DFT results

r2SCAN meta-GGA predicts that Ca2 Sr1 (Immm, No. 71) has a bulk modulus B0 of 16 GPa.

r2SCAN meta-GGA predicts that Ca2 Cu1 Pd1 Sb2 (P-6m2, No. 187) has a Re εr at 633 nm wavelength of 5.5 and an absorptive part ε2 of the complex permittivity for 633 nm light of 13.

r2SCAN meta-GGA gives Au2InGaS4 (I-4) a crystallographic density Dx of 6.48 g/cm3, an energy above the convex hull of competing phases of 126 meV atom⁻¹, a cohesive energy of 3.40 eV atom⁻¹ and an electronic density of states at the Fermi level N(EF) of 0.00 per eV per atom.

r2SCAN+U predicts that MnPtTeO6 (P-31c) (at 600 K) has a median group speed of heat-carrying modes in the direction of best heat conduction of 2.4 km/s and a τ_median of heat carriers along the axis of largest κ of 7.2 ps.

B3LYP predicts that As2 K3 S8 Sm1 (C2/c, No. 15) has a ΔHf of -1.06 eV atom⁻¹.

HSE06 hybrid DFT predicts that migration of the Cr interstitial in α-quartz silicon(IV) oxide (doubly positive, unpaired electrons: 4) (remark: this method missed its lab check) has an energy barrier to migration along [0 0 1] of 0.44 eV.

r2SCAN, with a whole hole predicts that potassium nickel phosphate (Pna2_1, No. 33) has a cross-section σ at the first oxygen K-edge NEXAFS peak with a full 1s hole of 1.526 Mb, a position of the first O K-edge XANES peak (full core hole) of 536.46 eV, an O K-edge energy at the first inflection point (full core hole) of 531.2 eV and an O K-edge XAS energy at maximum intensity, E_max (FCH) of 536.5 eV.

r2SCAN+U gives Mn1 O4 Tb1 (I4_1/amd, No. 141) a DOS effective mass md* of the conduction band of 6.7 mₑ, a conduction-band effective DOS at 300 K of 4.4e+20 per cm³, a CB1–CB2 separation within the CBM spin channel of 0.46 eV, an effective hole mass of 5.0 mₑ, a density-of-states mass md* for holes of 4.5 mₑ and an effective density of states in the valence band at 300 K of 2.4e+20 per cm³.

r2SCAN meta-GGA predicts that inverse spinel magnesium indate (Imma, No. 74) has a u_rms(Mg) along a at 298 K of 0.075 Å, an rms displacement u_rms of Mg along [010] at T = 298 K of 0.079 Å, an rms displacement of Mg along c at 298 K of 0.074 Å, a u_rms(In) along a at 298 K of 0.069 Å, an rms displacement u_rms of In along [010] at T = 298 K of 0.066 Å and an rms displacement of In along c at 298 K of 0.068 Å.

DFT-LDA predicts that Na2 S2 Se2 Si1 Zn1 (Fmm2, No. 42) (biaxial ε∥ = +1.2%, (010) plane) has an average volume per atom of 23.5 Å3/atom.

r2SCAN+rVV10 gives amorphous Ge–Sb–Te (14 at.% Ge, 5 at.% Sb and 81 at.% Te) (remark: a learned potential made the glass) a mass density ρm of 5.55 g/cm3.

HSE06 hybrid DFT predicts that the point defect Si(N) in aluminium nitride (remark: further charges may be stable) has a zero-phonon line for hole capture in charge state -1 of 2.91 eV, a relaxation energy for hole capture in charge state -1 of 0.66 eV, an average phonon energy for hole capture in charge state -1 of 79 meV, a lower bound on the electron–phonon coupling strength (Huang–Rhys S) for hole capture at defect charge -1 of 8.4, a classical barrier for nonradiative hole capture in charge state -1 of 1.89 eV and a peak emission energy Eem for hole capture at charge -1 (if radiative) of 2.24 eV.

r2SCAN meta-GGA gives Pu1 S6 Sc3 Y2 (C2/m, No. 12) an average volume per atom of 19.6 Å3/atom.

r2SCAN meta-GGA predicts that N3 Nb1 Sc2 (Pnma, No. 62) has a visible light transmittance of a 10 nm film of 75 %, a width of the energy range where the principal components of Re ε differ in sign of 0.00 eV and a mean imaginary dielectric constant ε₂ due to interband transitions at wavelengths of 800 to 2500 nm of 19.

r2SCAN+rVV10 predicts that tin-119 Mössbauer spectra of Be1 Cs2 Sn1 Te4 (Fddd, No. 70) has a δ(Sn) relative to CaSnO3 or SnO2 of 1.69 mm/s, a Sn Mössbauer ΔEQ of -0.09 mm/s, an EFG tensor eigenvalue Vzz for Sn of 1.09 ×10²¹ V/m² and an EFG asymmetry parameter η at the Sn site of 0.47.

r2SCAN+rVV10 shifted to the HSE06 gap predicts that CsAs4O6Br (P6/mmm) has a static index of refraction (electronic only) of 1.94, an optical dielectric constant of 3.76, a n at 589 nm of 1.99, a Δn(λ → ∞) of 0.138, a birefringence Δn at 589 nm of 0.157 and an Abbe value of 25.

r2SCAN meta-GGA gives Ge1 Mg2 Rh4 Ti1 (P4/mmm, No. 123) an electronic DOS at the Fermi energy of 0.26 per eV per atom.

the study of adsorption in HSE06+D4 (starting from r2SCAN's structures) gives the (301) surface of Sc2Hf3BN4 (C2/m) an adsorption energy ΔE_H calculated with HSE06+D4 of -0.771 eV.

r2SCAN+SOC predicts that n-type carriers in tetragonal dimagnesium cobalt pentahydride (remark: The undoped crystal's own electrons and holes change the coefficient by 10 μV/K or more up to 10¹⁹ per cm³ at 600 K and up to 10²⁰ at 900 K, and the second set's often at heavier doping and lower temperature too. Those values hang on the gap, and on giving electrons and holes the same relaxation time. r2SCAN usually makes a gap too narrow. HSE06 gives these bands a gap of 1.32 eV) has a max. power factor/τ (T = 300 K) of 7.8 ×10¹⁰ W/(m K² s), a max. power factor/τ (T = 600 K) of 21 ×10¹⁰ W/(m K² s) and a max. power factor/τ (T = 900 K) of 38 ×10¹⁰ W/(m K² s).

r2SCAN meta-GGA gives F3 K3 N3 O9 Sb1 (Cmc2_1, No. 36) (remark: has imaginary modes) an optical dielectric constant of 2.33, an index of refraction of 1.53, a birefringence of 0.112, an electronic zero-frequency reflectivity R(0) of 0.043, a clamped-ion polarisability of 20.9 Å³ per formula unit and a largest ωLO among the polar modes of 1480 cm^-1.

r2SCAN meta-GGA predicts that D022 TaPd3 (calculated at 600 K) has a cubic-to-harmonic force ratio in percent at classical thermal displacements of 21, a percent of heat-carrying phonon scattering due to four-phonon processes of 19 and a coherence contribution to lattice thermal conductivity in percent of 4.

HSE06 hybrid DFT predicts that Cl4 Cs1 In2 K1 (P2/m, No. 10) has a computed direct band gap of 3.35 eV and a computed band gap with SOC of 3.13 eV.

r2SCAN+rVV10 shifted to the HSE06 gap gives C10H32CuN2O14P4 (P-1, No. 2) a static index of refraction (electronic only) of 1.55, an optical dielectric constant of 2.40, a n at 589 nm of 1.56, a Δn(λ → ∞) of 0.034, a birefringence Δn at 589 nm of 0.036 and an Abbe value of 83.

r2SCAN meta-GGA gives Mg1 Pt1 (Pm-3m, No. 221) a bare conduction-electron plasma energy Ep of 7.57 eV, an energy of the lowest plasmon mode of 15.59 eV, a −Re(ε)/Im(ε) at a wavelength of 633 nm of 0.77, a fraction of incident sunlight absorbed by an opaque specimen of 26 %, a visible light transmittance of a 10 nm film of 26 % and a mean imaginary dielectric constant ε₂ due to interband transitions at wavelengths of 800 to 2500 nm of 19.

r2SCAN+rVV10 gives Tl2CS3 (C2/c) a one-dimensional rms displacement of Tl atoms at 298 K of 0.192 Å, a one-dimensional rms displacement of C atoms at 298 K of 0.146 Å and a one-dimensional rms displacement of S atoms at 298 K of 0.170 Å.

r2SCAN+SOC gives holes in Ba2YGaTe5 (Cmc21) (remark: The undoped crystal's own electrons and holes change the coefficient by 10 μV/K or more up to 10¹⁸ per cm³ at 600 K and up to 10¹⁹ at 900 K, and the second set's often at heavier doping and lower temperature too. Those values, of which some even have their sign reversed, hang on the gap, and on giving electrons and holes the same relaxation time. r2SCAN usually makes a gap too narrow. HSE06 gives these bands a gap of 0.82 eV) a thermoelectric power at 300 K and a carrier density of 1e+18 cm⁻³ of 415 μV/K, a thermoelectric power at 300 K and a carrier density of 1e+19 cm⁻³ of 230 μV/K, a thermoelectric power at 300 K and a carrier density of 1e+20 cm⁻³ of 104 μV/K and a thermoelectric power at 300 K and a carrier density of 1e+21 cm⁻³ of 22 μV/K.

r2SCAN meta-GGA gives KNaZnP2O7 (P21/c) (at 300 K) a median phonon MFP for thermal transport of 6.2 nm, a median phonon group velocity (heat-carrying modes) of 2.4 km/s and a median phonon scattering time for heat-carrying modes of 2.6 ps.

r2SCAN meta-GGA gives Zr2CrIn (P4/mmm) an unscreened plasma frequency of 3.39 eV, an rms electron group velocity at EF of 3.45 ×10⁵ m/s, a figure of merit ρ0λ of 16.3 ×10⁻¹⁶ Ω m², an ωp,min of 2.69 eV, a maximum Drude plasma frequency of 3.69 eV and a ρλ product along the best axis of 13.1 ×10⁻¹⁶ Ω m².

r2SCAN+rVV10 gives LaCrO3(100) (Pnma) on a SrSnO3(001) (Pnma) substrate a work of separation (WoS) of 3.29 J/m2, a shortest interatomic distance across the interface of 1.99 Å and an interface dipole barrier of -0.153 eV.

r2SCAN+rVV10 predicts that amorphous Zn-In-O (cation ratio Zn:In = 74:26) (remark: a learned potential made the glass) has a mass density ρm of 6.00 g/cm3.

r2SCAN meta-GGA gives Co2 Ni5 Pd1 (P4/mmm, No. 123) a largest atomic magnetic moment of 2.08 μB, a magnetisation μ0M of 1.04 T, an absolute spin polarisation at the Fermi level of 66 % and an energy change from FM to the most stable non-FM ordering of 60 meV per magnetic atom.

r2SCAN meta-GGA gives Au1 Pd1 Zn6 (P4/mmm, No. 123) a density of states at the Fermi level with spin-orbit coupling of 0.22 per eV per atom.